crystal; symmetry; functional; result
barium gallium aluminum silicide (Ba₂GaAl₄Si₃); P4̄m2, tetragonal; DFT-r2SCAN; "field gradient Vzz (Ba) -0.96 ×10²¹ V/m²; field gradient's asymmetry (Ba) 0.80; quadrupole coupling size (Ba) 5.47 MHz; highest NQR line (Ba) 3.01 MHz; field gradient Vzz (Ga) -7.20 ×10²¹ V/m²; field gradient's asymmetry (Ga) 0.00"
YScCSe; P6̄m2, hexagonal; DFT-r2SCAN; "field gradient Vzz (Y) 0.36 ×10²¹ V/m²; field gradient's asymmetry (Y) 0.00; field gradient Vzz (Sc) 0.33 ×10²¹ V/m²; field gradient's asymmetry (Sc) 0.00; quadrupole coupling size (Sc) 1.75 MHz; highest NQR line (Sc) 0.376 MHz"
barium nickel silicide (BaNiSi₃); Cmcm, orthorhombic; DFT-r2SCAN; "field gradient Vzz (Ba) 5.62 ×10²¹ V/m²; field gradient's asymmetry (Ba) 0.07; quadrupole coupling size (Ba) 32.1 MHz; highest NQR line (Ba) 16.1 MHz; field gradient Vzz (Ni) -0.86 ×10²¹ V/m²; field gradient's asymmetry (Ni) 0.85"
K₂[B(OH)₃](C₂O₄); Pnma, orthorhombic; r2SCAN+rVV10; "field gradient Vzz (K) -1.15 ×10²¹ V/m²; field gradient's asymmetry (K) 0.86; quadrupole coupling size (K) 1.68 MHz; highest NQR line (K) 0.940 MHz; field gradient Vzz (B) 2.53 ×10²¹ V/m²; field gradient's asymmetry (B) 0.21"
LaYIr₂P₂O₂; P4mm, tetragonal; DFT-r2SCAN; "field gradient Vzz (La) 0.92 ×10²¹ V/m²; field gradient's asymmetry (La) 0.00; quadrupole coupling size (La) 4.59 MHz; highest NQR line (La) 0.984 MHz; field gradient Vzz (Y) 7.31 ×10²¹ V/m²; field gradient's asymmetry (Y) 0.00"
potassium cerium copper phosphide (KCeCu₂P₂); P3̄m1, trigonal; DFT-r2SCAN; "field gradient Vzz (K) -2.55 ×10²¹ V/m²; field gradient's asymmetry (K) 0.00; quadrupole coupling size (K) 3.72 MHz; highest NQR line (K) 1.86 MHz; field gradient Vzz (Cu) 10.4 ×10²¹ V/m²; field gradient's asymmetry (Cu) 0.00"
Sm(OH)₂Cl; Pnma, orthorhombic; DFT-r2SCAN; "field gradient Vzz (Cl) -4.52 ×10²¹ V/m²; field gradient's asymmetry (Cl) 0.52; quadrupole coupling size (Cl) 8.92 MHz; highest NQR line (Cl) 4.66 MHz"
CsTeF6; R-3m; DFT-r2SCAN; "field gradient Vzz (Cs) 4.46 ×10²¹ V/m²; field gradient's asymmetry (Cs) 0.00; quadrupole coupling size (Cs) 0.370 MHz; highest NQR line (Cs) 0.079 MHz; field gradient Vzz (Te) -1.29 ×10²¹ V/m²; field gradient's asymmetry (Te) 0.00"
sodium magnesium nickel oxide (Na₄MgNi₄O₁₀); P1, triclinic; r2SCAN+U; "field gradient Vzz (Mg) 1.14 ×10²¹ V/m²; field gradient's asymmetry (Mg) 0.51; quadrupole coupling size (Mg) 5.46 MHz; highest NQR line (Mg) 1.57 MHz"
scandium tungsten nitride (ScWN₃); P2₁/m, monoclinic; DFT-r2SCAN; "field gradient Vzz (Sc) 2.64 ×10²¹ V/m²; field gradient's asymmetry (Sc) 0.48; quadrupole coupling size (Sc) 14.1 MHz; highest NQR line (Sc) 2.94 MHz; field gradient Vzz (W) -12.4 ×10²¹ V/m²; field gradient's asymmetry (W) 0.39"
intermetallic ThScZn₂Ga₂; P3̄m1, trigonal; DFT-r2SCAN; "field gradient Vzz (Ga) 3.55 ×10²¹ V/m²; field gradient's asymmetry (Ga) 0.00; quadrupole coupling size (Ga) 14.7 MHz; highest NQR line (Ga) 7.34 MHz"
intermetallic V₂Rh₅Ga; Pbam, orthorhombic; DFT-r2SCAN; "field gradient Vzz (V) -0.88 ×10²¹ V/m²; field gradient's asymmetry (V) 0.58; quadrupole coupling size (V) 1.11 MHz; highest NQR line (V) 0.230 MHz; field gradient Vzz (Ga) 3.49 ×10²¹ V/m²; field gradient's asymmetry (Ga) 0.02"
C₁₃H₉ClO₄; P2₁, monoclinic; r2SCAN+rVV10; "field gradient Vzz (Cl) 36.3 ×10²¹ V/m²; field gradient's asymmetry (Cl) 0.12; quadrupole coupling size (Cl) 71.7 MHz; highest NQR line (Cl) 36.0 MHz"
SrAgScTe₂Se; Cmcm, orthorhombic; r2SCAN+rVV10; "field gradient Vzz (Sc) 1.48 ×10²¹ V/m²; field gradient's asymmetry (Sc) 0.43; quadrupole coupling size (Sc) 7.88 MHz; highest NQR line (Sc) 1.66 MHz; field gradient Vzz (Te) 9.58 ×10²¹ V/m²; field gradient's asymmetry (Te) 0.53"
hafnium silicide (Hf₃Si); I4/mmm, tetragonal; DFT-r2SCAN; "field gradient Vzz (Si) 0.68 ×10²¹ V/m²; field gradient's asymmetry (Si) 0.00"
intermetallic Sc₅Mg₄Co₂; Pbam, orthorhombic; DFT-r2SCAN; "field gradient Vzz (Co) 3.27 ×10²¹ V/m²; field gradient's asymmetry (Co) 0.64; quadrupole coupling size (Co) 33.2 MHz; highest NQR line (Co) 6.82 MHz"